First-principles data

alpha-beryllium sulfate | DFT (LDA) | cell volume: 135.4 Å³ | number of formula units Z: 2
cubic Y$_{2}$AgTl (Fm-3m, #225) | DFT (r2SCAN) | unit cell volume: 408.3 Å³ | number of formula units Z: 4 | volume per atom: 25.52 Å³
Sn3Ge2 (R3m) | DFT (r2SCAN) | cell volume (hexagonal axes): 904.6 Å³ | number of atoms in the cell: 30
cubic AuIn$_{2}$ (Fm-3m, #225) | PET-OMat-S (machine-learned potential) | unit cell volume: 293.6 Å³ | number of atoms in the cell: 12